First-principles data

We ran r²SCAN+SOC on LaSiP<sub>3</sub> in P2<sub>1</sub>/c, monoclinic (remark: The undoped crystal's own electrons and holes change the coefficient by 10 μV/K or more up to 10¹⁸ per cm³ at 900 K, and the second set's often at heavier doping and lower temperature too. Those values hang on the gap, and on giving electrons and holes the same relaxation time. r2SCAN usually makes a gap too narrow. HSE06 gives these bands a gap of 1.27 eV) and found that its intrinsic electrical conductivity in the most conductive direction divided by the relaxation time at 600 K is 0.0012 ×10¹⁸ per Ω m s, its intrinsic electrical conductivity in the most conductive direction divided by the relaxation time at 900 K is 0.052 ×10¹⁸ per Ω m s, its electrical conductivity divided by relaxation time (undoped, second-best conducting axis, 600 K) is 0.0011 ×10¹⁸ per Ω m s, its electrical conductivity divided by relaxation time (undoped, second-best conducting axis, 900 K) is 0.044 ×10¹⁸ per Ω m s, its electrical conductivity divided by relaxation time (undoped, third-best conducting axis, 600 K) is 0.00028 ×10¹⁸ per Ω m s and its electrical conductivity divided by relaxation time (undoped, third-best conducting axis, 900 K) is 0.011 ×10¹⁸ per Ω m s. When Ge<sub>2</sub>As<sub>2</sub>Se<sub>5</sub> in P-3m1, trigonal is calculated with HSE06+SOC, the a-axis electrical conductivity per relaxation time σ/τ of the undoped material at 600 K is 0.025 ×10¹⁸ per Ω m s, the a-axis electrical conductivity per relaxation time σ/τ of the undoped material at 900 K is 0.37 ×10¹⁸ per Ω m s, the c-axis electrical conductivity per relaxation time σ/τ of the undoped material at 600 K is 0.0055 ×10¹⁸ per Ω m s and the c-axis electrical conductivity per relaxation time σ/τ of the undoped material at 900 K is 0.12 ×10¹⁸ per Ω m s. When Ba<sub>6</sub>Te<sub>5</sub>Se in C2/m, monoclinic is calculated with r²SCAN+SOC, the ratio of electrical conductivity to relaxation time at 900 K without doping is 0.00020 ×10¹⁸ per Ω m s. When luzonite-type In<sub>0.25</sub>Ga<sub>0.75</sub>N is calculated with r²SCAN+SOC, the ratio of electrical conductivity to relaxation time at 900 K without doping is 0.0024 ×10¹⁸ per Ω m s. When BaAg2GeSe3S in P1 is calculated with r²SCAN+SOC (remark: The undoped crystal's own electrons and holes change the coefficient by 10 μV/K or more up to 10¹⁹ per cm³ at 900 K, and the second set's often at heavier doping and lower temperature too. Those values hang on the gap, and on giving electrons and holes the same relaxation time. r2SCAN usually makes a gap too narrow. HSE06 gives these bands a gap of 1.13 eV), the ratio of electrical conductivity to relaxation time at 300 K without doping is 9.6e-06 ×10¹⁸ per Ω m s, the ratio of electrical conductivity to relaxation time at 600 K without doping is 0.0093 ×10¹⁸ per Ω m s and the ratio of electrical conductivity to relaxation time at 900 K without doping is 0.12 ×10¹⁸ per Ω m s. We ran r²SCAN+SOC on MgZrPt2Sb2 in I-42d (remark: The undoped crystal's own electrons and holes change the coefficient by 10 μV/K or more up to 10¹⁹ per cm³ at 600 K and up to 10¹⁹ at 900 K, and the second set's often at heavier doping and lower temperature too. Those values hang on the gap, and on giving electrons and holes the same relaxation time. HSE06 gives these bands a gap of 0.46 eV) and found that its a-axis electrical conductivity per relaxation time σ/τ of the undoped material at 300 K is 0.0053 ×10¹⁸ per Ω m s, its a-axis electrical conductivity per relaxation time σ/τ of the undoped material at 600 K is 0.14 ×10¹⁸ per Ω m s, its a-axis electrical conductivity per relaxation time σ/τ of the undoped material at 900 K is 0.63 ×10¹⁸ per Ω m s, its c-axis electrical conductivity per relaxation time σ/τ of the undoped material at 300 K is 0.012 ×10¹⁸ per Ω m s, its c-axis electrical conductivity per relaxation time σ/τ of the undoped material at 600 K is 0.24 ×10¹⁸ per Ω m s and its c-axis electrical conductivity per relaxation time σ/τ of the undoped material at 900 K is 0.85 ×10¹⁸ per Ω m s. We ran r²SCAN+SOC on CuAlTeS in Cc, monoclinic and found that its intrinsic electrical conductivity in the most conductive direction divided by the relaxation time at 900 K is 0.00012 ×10¹⁸ per Ω m s, its electrical conductivity divided by relaxation time (undoped, second-best conducting axis, 900 K) is 8.7e-05 ×10¹⁸ per Ω m s and its electrical conductivity divided by relaxation time (undoped, third-best conducting axis, 900 K) is 8.5e-05 ×10¹⁸ per Ω m s. We ran HSE06+SOC on Zr2TiNi3PdAs4 in Pm and found that its electrical conductivity divided by relaxation time (undoped, third-best conducting axis, 300 K) is 10 ×10¹⁸ per Ω m s, its electrical conductivity divided by relaxation time (undoped, third-best conducting axis, 600 K) is 12 ×10¹⁸ per Ω m s and its electrical conductivity divided by relaxation time (undoped, third-best conducting axis, 900 K) is 14 ×10¹⁸ per Ω m s. When Cu2ZnSnSeS3 in P1 is calculated with HSE06+SOC, the ratio of electrical conductivity to relaxation time at 600 K without doping is 5.5e-05 ×10¹⁸ per Ω m s and the ratio of electrical conductivity to relaxation time at 900 K without doping is 0.0047 ×10¹⁸ per Ω m s. When Sn3GeO5 in P21 is calculated with r²SCAN+SOC, the intrinsic electrical conductivity in the most conductive direction divided by the relaxation time at 900 K is 7.7e-05 ×10¹⁸ per Ω m s, the electrical conductivity divided by relaxation time (undoped, second-best conducting axis, 900 K) is 5.8e-05 ×10¹⁸ per Ω m s and the electrical conductivity divided by relaxation time (undoped, third-best conducting axis, 900 K) is 4.6e-05 ×10¹⁸ per Ω m s. We ran HSE06+SOC on Sb<sub>2</sub>AsS<sub>2</sub> in C2/m, monoclinic and found that its electrical conductivity divided by relaxation time (undoped, third-best conducting axis, 300 K) is 5.9e-06 ×10¹⁸ per Ω m s, its electrical conductivity divided by relaxation time (undoped, third-best conducting axis, 600 K) is 0.0052 ×10¹⁸ per Ω m s and its electrical conductivity divided by relaxation time (undoped, third-best conducting axis, 900 K) is 0.068 ×10¹⁸ per Ω m s. When ZrTe5 in Cm is calculated with HSE06+SOC, the ratio of electrical conductivity to relaxation time at 300 K without doping is 0.0043 ×10¹⁸ per Ω m s, the ratio of electrical conductivity to relaxation time at 600 K without doping is 0.29 ×10¹⁸ per Ω m s and the ratio of electrical conductivity to relaxation time at 900 K without doping is 1.6 ×10¹⁸ per Ω m s. We ran HSE06+SOC on ordered MgGeAs<sub>1.5</sub>P<sub>0.5</sub> in C2, monoclinic and found that its intrinsic electrical conductivity in the most conductive direction divided by the relaxation time at 900 K is 8.9e-05 ×10¹⁸ per Ω m s, its electrical conductivity divided by relaxation time (undoped, second-best conducting axis, 900 K) is 8.1e-05 ×10¹⁸ per Ω m s and its electrical conductivity divided by relaxation time (undoped, third-best conducting axis, 900 K) is 7.9e-05 ×10¹⁸ per Ω m s. We ran r²SCAN+SOC on the erbium nickel arsenide Er<sub>2</sub>NiAs<sub>2</sub> in P6<sub>3</sub>/mmc, hexagonal (remark: The undoped crystal's own electrons and holes change the coefficient by 10 μV/K or more up to 10²¹ per cm³ at 300 K, up to 10²¹ at 600 K and up to 10²¹ at 900 K, and the second set's often at heavier doping and lower temperature too. Those values, of which some even have their sign reversed, hang on the overlap, and on giving electrons and holes the same relaxation time. r2SCAN can close a real gap. In the DFT code and without spin-orbit coupling, HSE06 gives these bands no gap) and found that its a-axis electrical conductivity per relaxation time σ/τ of the undoped material at 300 K is 100 ×10¹⁸ per Ω m s, its a-axis electrical conductivity per relaxation time σ/τ of the undoped material at 600 K is 110 ×10¹⁸ per Ω m s, its a-axis electrical conductivity per relaxation time σ/τ of the undoped material at 900 K is 120 ×10¹⁸ per Ω m s, its c-axis electrical conductivity per relaxation time σ/τ of the undoped material at 300 K is 58 ×10¹⁸ per Ω m s, its c-axis electrical conductivity per relaxation time σ/τ of the undoped material at 600 K is 56 ×10¹⁸ per Ω m s and its c-axis electrical conductivity per relaxation time σ/τ of the undoped material at 900 K is 54 ×10¹⁸ per Ω m s. We ran r²SCAN+SOC on the lutetium bismuth oxide LuBiO<sub>4</sub> in C2/c, monoclinic (remark: The undoped crystal's own electrons and holes change the coefficient by 10 μV/K or more up to 10¹⁹ per cm³ at 900 K, and the second set's often at heavier doping and lower temperature too. Those values, of which some even have their sign reversed, hang on the gap, and on giving electrons and holes the same relaxation time. r2SCAN usually makes a gap too narrow. HSE06 gives these bands a gap of 2.07 eV) and found that its intrinsic electrical conductivity in the most conductive direction divided by the relaxation time at 600 K is 0.00079 ×10¹⁸ per Ω m s, its intrinsic electrical conductivity in the most conductive direction divided by the relaxation time at 900 K is 0.036 ×10¹⁸ per Ω m s, its electrical conductivity divided by relaxation time (undoped, second-best conducting axis, 600 K) is 0.00060 ×10¹⁸ per Ω m s, its electrical conductivity divided by relaxation time (undoped, second-best conducting axis, 900 K) is 0.027 ×10¹⁸ per Ω m s, its electrical conductivity divided by relaxation time (undoped, third-best conducting axis, 600 K) is 0.00057 ×10¹⁸ per Ω m s and its electrical conductivity divided by relaxation time (undoped, third-best conducting axis, 900 K) is 0.026 ×10¹⁸ per Ω m s. We ran HSE06+SOC on Ga<sub>2</sub>GeSe in I-42d, tetragonal and found that its a-axis electrical conductivity per relaxation time σ/τ of the undoped material at 900 K is 0.0051 ×10¹⁸ per Ω m s and its c-axis electrical conductivity per relaxation time σ/τ of the undoped material at 900 K is 0.0050 ×10¹⁸ per Ω m s. We ran r²SCAN+SOC on KAu(SO4)2 in C2/c (remark: The holes are so heavy that they may hop rather than move in bands, which the calculation assumes) and found that its intrinsic electrical conductivity in the most conductive direction divided by the relaxation time at 900 K is 0.00013 ×10¹⁸ per Ω m s, its electrical conductivity divided by relaxation time (undoped, second-best conducting axis, 900 K) is 8.1e-06 ×10¹⁸ per Ω m s and its electrical conductivity divided by relaxation time (undoped, third-best conducting axis, 900 K) is 3e-06 ×10¹⁸ per Ω m s. When TiP-type HfP in P63/mmc is calculated with r²SCAN+SOC (remark: The undoped crystal's own electrons and holes change the coefficient by 10 μV/K or more up to 10²¹ per cm³ at 300 K, up to 10²¹ at 600 K and up to 10²¹ at 900 K, and the second set's often at heavier doping and lower temperature too. Those values, of which some even have their sign reversed, hang on the overlap, and on giving electrons and holes the same relaxation time. r2SCAN can close a real gap), the a-axis electrical conductivity per relaxation time σ/τ of the undoped material at 300 K is 230 ×10¹⁸ per Ω m s, the a-axis electrical conductivity per relaxation time σ/τ of the undoped material at 600 K is 230 ×10¹⁸ per Ω m s, the a-axis electrical conductivity per relaxation time σ/τ of the undoped material at 900 K is 240 ×10¹⁸ per Ω m s, the c-axis electrical conductivity per relaxation time σ/τ of the undoped material at 300 K is 100 ×10¹⁸ per Ω m s, the c-axis electrical conductivity per relaxation time σ/τ of the undoped material at 600 K is 100 ×10¹⁸ per Ω m s and the c-axis electrical conductivity per relaxation time σ/τ of the undoped material at 900 K is 100 ×10¹⁸ per Ω m s. When Sr<sub>2</sub>MgAsP in Cmc2<sub>1</sub>, orthorhombic is calculated with r²SCAN+SOC, the a-axis electrical conductivity per relaxation time σ/τ of the undoped material at 900 K is 0.0011 ×10¹⁸ per Ω m s, the relaxation-time-normalized electrical conductivity of the undoped crystal parallel to the b axis at 900 K is 0.00020 ×10¹⁸ per Ω m s and the c-axis electrical conductivity per relaxation time σ/τ of the undoped material at 900 K is 0.00031 ×10¹⁸ per Ω m s. When InGaTe3 in Cc is calculated with HSE06+SOC, the ratio of electrical conductivity to relaxation time at 600 K without doping is 5.5e-05 ×10¹⁸ per Ω m s and the ratio of electrical conductivity to relaxation time at 900 K without doping is 0.0050 ×10¹⁸ per Ω m s. When K2Ni3S4 in Fddd is calculated with r²SCAN+SOC (remark: The undoped crystal's own electrons and holes change the coefficient by 10 μV/K or more up to 10¹⁸ per cm³ at 600 K and up to 10¹⁹ at 900 K, and the second set's often at heavier doping and lower temperature too. Those values, of which some even have their sign reversed, hang on the gap, and on giving electrons and holes the same relaxation time. r2SCAN usually makes a gap too narrow. HSE06 gives these bands a gap of 2.20 eV), the a-axis electrical conductivity per relaxation time σ/τ of the undoped material at 600 K is 0.0016 ×10¹⁸ per Ω m s, the a-axis electrical conductivity per relaxation time σ/τ of the undoped material at 900 K is 0.054 ×10¹⁸ per Ω m s, the relaxation-time-normalized electrical conductivity of the undoped crystal parallel to the b axis at 600 K is 0.0021 ×10¹⁸ per Ω m s, the relaxation-time-normalized electrical conductivity of the undoped crystal parallel to the b axis at 900 K is 0.066 ×10¹⁸ per Ω m s and the c-axis electrical conductivity per relaxation time σ/τ of the undoped material at 600 K is 0.0012 ×10¹⁸ per Ω m s. When the calcium bismuth oxide CaBiO<sub>3</sub> in R3, rhombohedral is calculated with HSE06+SOC, the a-axis electrical conductivity per relaxation time σ/τ of the undoped material at 900 K is 0.00062 ×10¹⁸ per Ω m s and the c-axis electrical conductivity per relaxation time σ/τ of the undoped material at 900 K is 0.00077 ×10¹⁸ per Ω m s. When niobium(IV) oxide in I4<sub>1</sub>/a, tetragonal is calculated with r²SCAN+SOC (remark: The undoped crystal's own electrons and holes change the coefficient by 10 μV/K or more up to 10¹⁹ per cm³ at 600 K and up to 10²⁰ at 900 K, and the second set's often at heavier doping and lower temperature too. Those values, of which some even have their sign reversed, hang on the gap, and on giving electrons and holes the same relaxation time. r2SCAN usually makes a gap too narrow. HSE06 gives these bands a gap of 1.27 eV), the ratio of electrical conductivity to relaxation time at 300 K without doping is 0.00036 ×10¹⁸ per Ω m s, the ratio of electrical conductivity to relaxation time at 600 K without doping is 0.13 ×10¹⁸ per Ω m s and the ratio of electrical conductivity to relaxation time at 900 K without doping is 1.1 ×10¹⁸ per Ω m s. We ran HSE06+SOC on Cu3TaTe2Se2 in Cmm2 and found that its a-axis electrical conductivity per relaxation time σ/τ of the undoped material at 900 K is 0.00016 ×10¹⁸ per Ω m s, its relaxation-time-normalized electrical conductivity of the undoped crystal parallel to the b axis at 900 K is 0.00013 ×10¹⁸ per Ω m s and its c-axis electrical conductivity per relaxation time σ/τ of the undoped material at 900 K is 0.00012 ×10¹⁸ per Ω m s.